Calculated properties

FeTa2 in #139 | r²SCAN + spin-orbit coupling | spin-only saturation magnetization μ₀M_s: 0.19 T